At the HSEsol level, η-Mn<sub>3</sub>N<sub>2</sub> (110) (I4/mmm) (5.9 Å slab) (remark: not the ground state) shows an electronic DOS in a window of about ±0.2 eV centered on the Fermi energy of 0.262 states/eV per atom, a spin polarization near the Fermi level of 43.63 % and a largest local magnetic moment (spin contribution) of 3.952 Bohr magnetons.
According to r2SCAN+rVV10, against HSE06's band edges, the P<sub>S</sub> defect in KNaS<sub>2</sub> (P-62m) has a distance of the deepest charge transition level from the closer band edge of 0.67 eV, a donor transition level below the conduction band minimum of 1.97 eV and a depth of the impurity acceptor level above the top of the valence band of 1.58 eV.
At the r2SCANh level, BaTiSn<sub>2</sub>O<sub>6</sub> (P4mm) shows a calculated band-gap energy of 2.33 eV.
According to PBEsol, SrBe<sub>2</sub>N<sub>2</sub> (101) (I4/mcm) (8.9 Å slab) has a surface energy γ of 1.36 J m-2.
According to r2SCAN+rVV10, ZnInAlSe<sub>4</sub> (I-4) has an energy above hull (E<sub>hull</sub>) of 0.0 meV per atom, a crystal binding energy relative to isolated atoms of 3.55 eV/atom and a mass per unit volume of 4.87 g/cm³.
According to HSE06, InVMo<sub>2</sub>O<sub>8</sub> (P-3m1) has a calculated band-gap energy of 2.75 eV.
At the r2SCAN with HSE06 band edges level, the Zr<sub>Lu</sub> defect in X1-Lu<sub>2</sub>SiO<sub>5</sub> (on the 4e position, fractional coordinates 0.36, 0.14, 0.01) shows a number of unpaired spins in charge state +1 of 0.00, a number of unpaired spins in charge state 0 of 1 and a number of unpaired spins in charge state -1 of 0.00.
At the r2SCAN level, Sm<sub>3</sub>MnGaS<sub>7</sub> (P6<sub>3</sub>) shows a Weiss temperature neglecting the 4f magnetic moments of -389 K and a minimum magnon velocity v<sub>min</sub> of 1.3 km/s.
At the r2SCAN+rVV10 level, Y<sub>2</sub>Sc<sub>4</sub>Te<sub>9</sub> (P-3c1) shows an energy separation between the two highest valence bands of 0.08 eV.
According to r2SCAN, dehydrated K-natrolite (K<sub>2</sub>Al<sub>2</sub>Si<sub>3</sub>O<sub>10</sub>) has an elastic stiffness constant C<sub>44</sub> of 18.0 GPa, an elastic stiffness constant C<sub>55</sub> of 16.4 GPa and an elastic stiffness constant C<sub>66</sub> of 36.4 GPa.
According to r2SCAN, VCr<sub>2</sub> (I4/mmm) has an electric field gradient (EFG) V<sub>zz</sub> at vanadium nuclei of 1.03 ×10²¹ V/m², a quadrupole asymmetry parameter for vanadium of 0.00, a modulus of the vanadium nuclear quadrupole coupling e²Qq/h of 1.29 MHz, a maximum vanadium nuclear quadrupole resonance (NQR) frequency of 0.277 MHz, an electric field gradient (EFG) V<sub>zz</sub> at chromium nuclei of -0.18 ×10²¹ V/m² and a quadrupole asymmetry parameter for chromium of 0.00.
According to r2SCAN, CrMn3Ni2 (Amm2) (+0.8% biaxial strain in the (001) plane) has a length of lattice vector a of 4.060 angstrom, a unit-cell edge length b of 2.435 angstrom, a length of lattice vector c of 12.89 angstrom, a mass per unit volume of 8.709 g/cm³, a ⟨d<sub>NN</sub>⟩ of 2.426 angstrom and a shortest Mn–X distance (X in the first shell) of 2.414 angstrom.
At the r2SCAN level, Cs<sub>2</sub>LiInCl<sub>6</sub> (P-3m1) shows a lowest zone-centre optic mode frequency (negative when imaginary) of 36.10 1/cm, an average high-frequency dielectric constant of 2.751, an orientationally averaged refractive index in the long-wavelength limit of 1.659 and a birefringence Δn (n<sub>e</sub> − n<sub>o</sub>) of 0.009.
According to r2SCAN, SrPbSiO<sub>4</sub> (P2<sub>1</sub>2<sub>1</sub>2<sub>1</sub>) (remark: signs depend on the cell's orientation) has a piezoelectric constant e<sub>14</sub> of 0.22 C m⁻², a piezoelectric constant e<sub>25</sub> of 0.03 C m⁻² and a piezoelectric constant e<sub>36</sub> of 0.32 C m⁻².
At the r2SCAN level, ScPd<sub>4</sub>Sb (C2/m) shows a B<sub>0</sub> of 148 GPa.
According to HSE06, stillwellite-type BaBPO<sub>5</sub> (10-10) (top layer a half-occupied layer of O, then a half-occupied layer of O and BaP, from the bulk band edges) has a conduction band minimum below the vacuum level of 0.49 eV.